When LiO [P-62m] (+3% uniaxial strain along [1-100]) is calculated with PET-OMAD-S (machine-learned potential), the mean lattice thermal conductivity at 300 K is 5.135 W/(m K), the lattice thermal conductivity across the c axis at 300 K is 4.088 W/(m K), the lattice thermal conductivity along the c axis at 300 K is 7.230 W/(m K) and the mean lattice thermal conductivity at 300 K with a single isotope of each element is 5.150 W/(m K).
We ran r²SCAN on AgZn2GaTe4 [I-42m] (remark: doubtful) and found that its mean lattice thermal conductivity at 300 K is 4.888 W/(m K) and its lattice thermal conductivity along the c axis at 300 K is 4.769 W/(m K).
When GaAl2P3 [P3m1] (+2% uniaxial strain along [0001]) is calculated with PET-OMAD-S+D3(BJ) (machine-learned potential), the mean lattice thermal conductivity at 300 K is 41.88 W/(m K), the lattice thermal conductivity across the c axis at 300 K is 47.10 W/(m K), the lattice thermal conductivity along the c axis at 300 K is 31.43 W/(m K) and the mean lattice thermal conductivity at 300 K with a single isotope of each element is 42.89 W/(m K).
When AlSb [F-43m] is calculated with r²SCAN, the mean lattice thermal conductivity at 300 K is 62.39 W/(m K) and the mean lattice thermal conductivity at 300 K with a single isotope of each element is 66.07 W/(m K). In experiments on AlSb (F-43m), the thermal conductivity is 0.6 W/(cm K) (298 K, lattice part).
When CdHgS2 [P3m1] (-1.2% biaxial strain in the (0001) plane) is calculated with PET-OMat-S (machine-learned potential), the mean lattice thermal conductivity at 300 K is 2.140 W/(m K), the lattice thermal conductivity across the c axis at 300 K is 2.285 W/(m K), the lattice thermal conductivity along the c axis at 300 K is 1.850 W/(m K) and the mean lattice thermal conductivity at 300 K with a single isotope of each element is 2.167 W/(m K).
When AgIn2BiS2 [I-4m2] is calculated with r²SCAN (remark: metallic, and in good metals electrons carry most of the heat; the lattice part leaves out scattering by electrons, so may be too high), the mean lattice thermal conductivity at 300 K is 0.910 W/(m K), the lattice thermal conductivity across the c axis at 300 K is 1.125 W/(m K) and the mean lattice thermal conductivity at 300 K with a single isotope of each element is 0.911 W/(m K).
When chalcopyrite BeSiN2 (at 10 GPa) is calculated with PET-OMat-S (machine-learned potential), the mean lattice thermal conductivity at 300 K is 204.6 W/(m K), the lattice thermal conductivity across the c axis at 300 K is 196.9 W/(m K), the lattice thermal conductivity along the c axis at 300 K is 220.1 W/(m K) and the mean lattice thermal conductivity at 300 K with a single isotope of each element is 215.3 W/(m K).
When LaTaO4 [C2/c] is calculated with PET-OMAD-S (machine-learned potential), the mean lattice thermal conductivity at 300 K is 2.183 W/(m K) and the mean lattice thermal conductivity at 300 K with a single isotope of each element is 2.184 W/(m K).
When MgZnO2 [P4/mmm] (at 5 GPa) is calculated with r²SCAN, the mean lattice thermal conductivity at 300 K is 27.20 W/(m K), the lattice thermal conductivity across the c axis at 300 K is 27.78 W/(m K), the lattice thermal conductivity along the c axis at 300 K is 26.06 W/(m K) and the mean lattice thermal conductivity at 300 K with a single isotope of each element is 28.20 W/(m K).